{"compound": "SnP", "space_group": "R-3m", "method": "LDA", "volume [Å³ per atom]": 25}
{"compound": "Au2SiSb", "space_group": "R-3m", "method": "r²SCAN", "nearest neighbours (Au–Si) [Å]": 2.58, "nearest neighbours (Au–Sb) [Å]": 2.88}
{"compound": "La3GaBr3", "space_group": "Pm-3m", "method": "r²SCAN+rVV10", "states at the Fermi level [per eV per atom]": 0.23}
{"compound": "CaCu2SiSe4", "space_group": "I-42m", "method": "PBEsol+U+D4", "remark": "without LO-TO splitting", "highest zone-center phonon [cm⁻¹]": 419}
{"compound": "ordered Na0.5Li0.5Al2SiO6H", "space_group": "C2", "method": "r²SCAN", "electron mass (along a) [m_e]": 0.46, "electron mass (along b) [m_e]": 0.46, "electron mass (normal to the ab plane) [m_e]": 0.50}
{"compound": "ordered In0.75Ga0.25Sb0.25P0.25As0.5", "space_group": "Cm", "method": "GGA-PBEsol", "shear modulus (Hill average) [GPa]": 26.57, "Young's modulus (Hill average) [GPa]": 68.74, "highest zone-centre vibration of the computed cell [cm⁻¹]": 308.3, "energy of mixing from In3GaP2As2 and In3GaSb2As2 in the Cm structure [meV/atom]": 27.16, "Poisson's ratio (Hill average)": 0.294, "Vickers hardness (empirical estimate) [GPa]": 4.012}
{"compound": "NiPdAlF6", "space_group": "C2/c", "method": "r²SCAN+U", "formation energy [eV per atom]": -2.6}
{"compound": "SnO2", "space_group": "P3221", "method": "r²SCAN", "mean electronic relative permittivity": 3.475, "long-wavelength refractive index (mean over directions)": 1.864, "birefringence (extraordinary less ordinary index)": 0.038, "expt.": "SnO2 (P42/mnm): electronic permittivity 4.1 (approximate value), refractive index 2 (at 589 nm); SnO2 (cassiterite (tetragonal), P42/mnm): size of the birefringence 0.096"}